Calculated properties

Task: estimate the hybrid DFT (HSE06) result for Ca2MnPaO6 (P21/c).
Answer: computed minimum direct band gap 3.62 eV and computed energy gap including spin-orbit interaction 3.42 eV

Q: What does r2SCAN+rVV10 give for hexagonal ordered Ge0.5Si0.5C (P-6m2)?
A: The cell volume per atom is 15.1 Å³/atom.

Q: What does r2SCAN, calibrated give for tetragonal stannous fluoborate (Sn(BF4)2) (I-4)?
A: The δIS(¹¹⁹Sn) is 4.79 mm/s.

Task: estimate the r2SCAN with HSE06 band edges result for the point defect V(Sr) in trigonal SrSnTeO6 (P312).
Answer: 300 K emission peak width (FWHM) for capture of a CBM electron by the -1 charge state 0.71 eV

Task: estimate the hybrid DFT (HSE06) result for rhombohedral Zn3In2Se6 (R3) ([11-20] axis strained uniaxially by +2.25%).
Answer: lattice constant a 7.038 Å, c-axis lattice parameter 19.96 Å, calculated density 5.158 g/cc, average distance from each atom to its closest neighbor 2.488 Å, shortest Se–X distance (X in the first shell) 2.411 Å and longest Se–neighbour distance in the first coordination sphere 2.640 Å

Task: estimate the DFT (r2SCAN) result for hexagonal MnCu6Al (P-6m2).
Answer: second-order elastic constant C11 219 GPa, second-order elastic constant C12 136 GPa, second-order elastic constant C13 79.2 GPa, second-order elastic constant C33 275 GPa and second-order elastic constant C44 42.7 GPa

Q: What does DFT (r2SCAN) give for trigonal cesium selenite (Cs2SeO3) (P-3m1)?
A: The Se–O nearest-neighbor distance is 1.70 Å and the Cs–O nearest-neighbor distance is 2.92 Å.

Task: estimate the DFT (r2SCAN) result for the (10-11) face of D8₈ Mn5Si3 (half a layer of Mn termination above MnSi, MnSi, MnSi, 2 Mn and MnSi).
Answer: workfunction 4.09 eV

Task: estimate the DFT (r2SCAN) result for monoclinic YInS3 (P2_1/m).
Answer: bulk modulus 38 GPa

Task: estimate the r2SCAN+rVV10 result for Pd (111) bonded to TaN-terminated Ta2N (11−21) (ε-Fe2N structure).
Answer: interfacial separation 2.10 Å

Task: estimate the r2SCAN+rVV10 result for CsRbCa2Sb2 (P4mm).
Answer: energy above hull (E_hull) 4 meV per atom, cohesive energy Ec 2.95 eV atom⁻¹, calculated density 3.61 g/cc and heat of formation with spin-orbit effects included -1.008 eV atom⁻¹

Q: What does r2SCAN+rVV10 give for orthorhombic Tl5NbS4Cl2 (Amm2)?
A: The Tl 6s electron count per atom (filled states) is 1.9, the centre of gravity of the occupied Tl 6s states with respect to the top of the valence band is -4.09 eV, the Tl 6p electron count per atom (filled states) is 0.9, the Nb 4d electron count per atom (filled states) is 3.8, the S 3p electron count per atom (filled states) is 4.5 and the centre of gravity of the occupied S 3p states with respect to the top of the valence band is -2.08 eV.

Task: estimate the r2SCAN with HSE06 band edges result for interstitial H in CuPt2S4 (P2/m) (in the growth that favours it most).
Answer: formation energy with the Fermi level at midgap 0.96 eV

Q: What does r2SCAN+rVV10 give for trigonal SnPtS2Se2 (P-3m1) (ε_biax = +2% in the (0001) plane, all other strains zero)?
A: The E(ε) − E(0) is 9.873 meV per atom and the average in-plane stress (tensile positive) is 3.457 GPa.

Task: estimate the hybrid DFT (HSE06) result for orthorhombic SrCa7Co6Fe2O24 (Amm2).
Answer: largest sphere-integrated Fe moment magnitude 3.26 Bohr magnetons, largest sphere-integrated Co moment magnitude 2.97 Bohr magnetons and largest sphere-integrated O moment magnitude 0.16 Bohr magnetons

Task: estimate the DFT (r2SCAN) result for the (111) face of orthorhombic Bi3PdO7 (C222_1) (O termination above Pd).
Answer: workfunction 4.94 eV